First-principles data

crystal; symmetry; case; theory; result
VFe2Pt6; Fmmm, No. 69; -; r²SCAN; "mean Bader charge on vanadium atoms 1.33 e; mean Bader charge on iron atoms 0.82 e; mean Bader charge on platinum atoms -0.50 e"
Sr3Al2O6; I4/mmm, No. 139; -2.4% biaxial strain in the (100) plane; PBEsol+D3(BJ); me* 0.57 m_0
C14H8ClCrHgNO3; P21; -; r2SCAN+rVV10 shifted to the HSE06 gap; "direct-transition absorption onset at α = 1 × 10⁴ cm⁻¹ 3.32 eV; computed blueshift of the absorption onset from the bandgap 0.04 eV; direct-transition absorption onset at α = 10 × 10⁴ cm⁻¹ 3.37 eV; direct absorption coefficient at 589 nm 0.00 per μm; ideal solar cell efficiency for a 0.5 μm thick absorber with direct absorption only 1.9 %"
LiNbCoAl; F-43m, No. 216; -0.8% uniaxial strain along [110]; HSE; "computed smallest direct gap 1.579 eV; median optical excitation energy 2.868 eV; strain energy 0.749 meV atom⁻¹; uniaxial stress (tension positive) -2.179 GPa"